DFT results

In<sub>2</sub>RhLi<sub>2</sub> [R-3m] by r2SCAN -> cell volume V (hexagonal axes, 15 atoms) 255.0 Å³